Calculated properties

* tetragonal gadolinium oxysulfide (Gd₂O₂S) (I4/mmm): r2SCAN (remark: another spin order may be lower) total magnetic moment per formula unit 14.0 μB
* tetragonal Ti-Ta-Co compound Ti₅TaCo₄ (P4/mmm): r2SCAN (remark: the magnetic order is undecided) total spin moment per formula unit 3.33 μB
* Fe4Co3Pt (P4/mmm): PBE (remark: another spin order may be lower) total spin moment per formula unit 17.15 μB
* BiPtI (F-43m): r²SCAN+rVV10 net moment 0.00 μB/formula unit
* RbBa3S4 (Pm-3m): r2SCAN net magnetic moment 1.00 μB/formula unit
* CaPt(CN)2 (Imma): PBE total magnetic moment 0.00 μB/formula unit
* orthorhombic Y₂Co₈SiGe (Immm): MVS (remark: another spin order may be lower) magnetic moment 13.29 μB per formula unit
* monoclinic gadolinium lutetium gallium oxide Gd₇LuGa₈O₂₄ (Cm): r2SCAN (remark: the magnetic order is undecided) magnetic moment 7.00 μB per formula unit
* monoclinic calcium lanthanum manganese oxide CaLa₂MnO₆ (P2₁/c): PBE magnetic moment 0.00 μB per formula unit
* Mn13Ga9 (C2/m): r2SCAN net moment per formula unit 0.00 μB
* tetragonal erbium cobalt germanide ErCo₂Ge₂ (I4/mmm): PBEsol (remark: another spin order may be lower) total magnetic moment 2.48 μB per formula unit
* rhombohedral niobium manganese germanide Nb₆Mn₆Ge (R3̄m): PBE total spin moment 0.00 μB per formula unit
* orthorhombic lithium gold nitride Li₄AuN (Pmma): r2SCAN magnetic moment 0.00 μB/formula unit
* cubic scandium iridium telluride ScIrTe (F4̄3m): r2SCAN magnetic moment 0.00 μB per formula unit
* monoclinic MnCoGeSi (P2₁): PBEsol (remark: doubtful; other calculations of this phase find no net moment) net magnetic moment 1.49 μB per formula unit
* D03 Fe₃Ge: WC magnetic moment per formula unit 5.54 μB